DFT-PBEsol predicts that PtSiGe (space group P42/mmc) has a volume of the conventional unit cell (Z = 2) of 102.2 Å³.
r²SCAN+D3(BJ) gives Ca2HgBr6 (space group C2/m) a cell volume of 565.4 Å³, a number of formula units Z of 2 and a volume per atom of 31.41 Å³.
DFT-PBE predicts that cubic CaVO3 (space group Pm-3m) has a cell volume (Z = 1) of 55.04 Å³ and a volume per atom of 11.01 Å³.
DFT-r2SCAN predicts that Ra3Na (space group No. 194) has a conventional cell volume (8 atoms) of 531.8 Å³ and a volume per atom of 66.48 Å³.
DFT-r2SCAN predicts that Ni3Al (trinickel aluminide) (space group No. 225) has a volume of the unit cell of 176.0 Å³, a number of atoms in the cell of 16 and a volume per atom of 11.00 Å³.
DFT-PBEsol predicts that SnCu5 (space group No. 155) has a unit-cell volume (hexagonal axes) of 233.8 Å³ and a number of atoms in the cell of 18.
DFT-PBEsol gives In3Al2Ga2P7 (space group No. 44) a unit cell volume (28 atoms) of 624.6 Å³ and a volume per atom of 22.31 Å³.
DFT-r2SCAN gives BaCs2I4 (space group No. 122) a unit cell volume of 1364 Å³ and a number of formula units Z of 4.
DFT-r2SCAN predicts that Zr3CrIn3S8 (space group No. 11) has a unit cell volume (Z = 2) of 716.1 Å³ and a volume per atom of 23.87 Å³.
DFT-HSE06 predicts that Zr2BAs (space group No. 63) has a unit cell volume (Z = 4) of 266.5 Å³.
DFT-r2SCAN predicts that W4MoTa3 (space group No. 65) has a unit-cell volume (Z = 2) of 264.1 Å³.
DFT-r2SCAN predicts that BiLu3O3 (space group No. 12) has a unit cell volume of 493.7 Å³, a number of formula units Z of 4 and a volume per atom of 17.63 Å³.
DFT-PBE predicts that PbSnSi2O8 (space group No. 47) has a unit cell volume (12 atoms) of 131.5 Å³.
DFT-PBE predicts that RhCo (space group P-6m2) has a volume of the unit cell of 25.66 Å³ and a number of formula units Z of 1.
DFT-PBEsol predicts that NiIrHfSi3 (space group No. 160) has a unit cell volume (hexagonal axes, Z = 3) of 279.4 Å³ and a volume per atom of 15.52 Å³.
DFT-r2SCAN predicts that CaLaCu2Si4 (space group Amm2) has a unit cell volume (16 atoms) of 290.7 Å³.